DFT results

DFT (r2SCAN) predicts that Tm5Pt4 [Pnma] (remark: 4f levels left out) has an energy above the convex hull of 0.0 meV per atom, a DOS at EF of 0.60 per eV per atom, a Sommerfeld constant without mass enhancement of 12.69 mJ/(mol K²), a volumetric mass density of 13.76 g/cm³ and an energy of formation including the spin-orbit interaction of -1.322 eV atom⁻¹.
DFT (r2SCAN) predicts that the calcium palladium phosphide CaPd3P2 [No. 12] has an energy above the convex hull of 12 meV per atom, an E_coh of 4.38 eV atom⁻¹, a DOS at EF of 0.38 per eV per atom, a Sommerfeld constant without mass enhancement of 5.40 mJ/(mol K²) and a volumetric mass density of 7.04 g/cm³.
DFT (r2SCAN) predicts that Zr6Fe7Al16 intermetallic [No. 225] has an energy above the convex hull of 46 meV per atom, an E_coh of 4.71 eV atom⁻¹, a DOS at EF of 0.48 per eV per atom, a Sommerfeld constant without mass enhancement of 32.5 mJ/(mol K²) and a volumetric mass density of 5.07 g/cm³.
DFT (r2SCAN) gives La2NiPd3Ga2 intermetallic [No. 156] an energy above the convex hull of 46 meV per atom, an E_coh of 4.57 eV atom⁻¹, a DOS at EF of 0.54 per eV per atom, a Sommerfeld constant without mass enhancement of 10.08 mJ/(mol K²) and a volumetric mass density of 8.22 g/cm³.
DFT (r2SCAN) gives Mg3Pt12Si [P4/mmm] an energy above the convex hull of 67 meV per atom, an E_coh of 5.43 eV atom⁻¹, a DOS at EF of 0.78 per eV per atom, a Sommerfeld constant without mass enhancement of 29.4 mJ/(mol K²), a volumetric mass density of 16.91 g/cm³ and an energy of formation including the spin-orbit interaction of -0.527 eV atom⁻¹.
DFT (r2SCAN) gives La2Ni7 intermetallic [No. 194] an energy above the convex hull of 0.0 meV per atom, an E_coh of 4.75 eV atom⁻¹, a DOS at EF of 0.68 per eV per atom, a Sommerfeld constant without mass enhancement of 14.40 mJ/(mol K²) and a volumetric mass density of 8.66 g/cm³. Measurements on it find a density of 8.345 g/cm³ (Ce2Ni7 type, single crystal, 293 K, X-ray density, single-crystal X-ray diffraction).
DFT (r2SCAN) predicts that Sr2YAu2 intermetallic [No. 127] has an energy above the convex hull of 98 meV per atom, an E_coh of 3.55 eV atom⁻¹, a DOS at EF of 0.65 per eV per atom, a Sommerfeld constant without mass enhancement of 7.70 mJ/(mol K²), a volumetric mass density of 7.34 g/cm³ and an energy of formation including the spin-orbit interaction of -0.650 eV atom⁻¹.
DFT (r2SCAN) gives ErPtAl [Pnma] (remark: 4f levels left out) an energy above the convex hull of 0.0 meV per atom, a DOS at EF of 0.41 per eV per atom, a Sommerfeld constant without mass enhancement of 2.88 mJ/(mol K²), a volumetric mass density of 11.28 g/cm³ and an energy of formation including the spin-orbit interaction of -1.268 eV atom⁻¹.
DFT (r2SCAN) gives the palladium rhodium oxide PdRhO4 [No. 43] an energy above the convex hull of 10 meV per atom, an E_coh of 4.18 eV atom⁻¹, a DOS at EF of 0.19 per eV per atom, a Sommerfeld constant without mass enhancement of 2.70 mJ/(mol K²) and a volumetric mass density of 7.27 g/cm³.
DFT (r2SCAN) gives Hf4TiIn [C2/m] an energy above the convex hull of 75 meV per atom, an E_coh of 5.47 eV atom⁻¹, a DOS at EF of 0.85 per eV per atom, a Sommerfeld constant without mass enhancement of 12.06 mJ/(mol K²), a volumetric mass density of 11.42 g/cm³ and an energy of formation including the spin-orbit interaction of -0.056 eV atom⁻¹.
r2SCAN+U predicts that the strontium yttrium titanium oxide Sr4YTi5O15 [No. 12] has an energy above the convex hull of 39 meV per atom, a DOS at EF of 0.15 per eV per atom, a Sommerfeld constant without mass enhancement of 9.0 mJ/(mol K²) and a volumetric mass density of 5.14 g/cm³.
DFT (r2SCAN) predicts that ScCrRh4In2 intermetallic [No. 123] has an energy above the convex hull of 3 meV per atom, an E_coh of 4.89 eV atom⁻¹, a DOS at EF of 0.49 per eV per atom, a Sommerfeld constant without mass enhancement of 9.28 mJ/(mol K²) and a volumetric mass density of 9.72 g/cm³.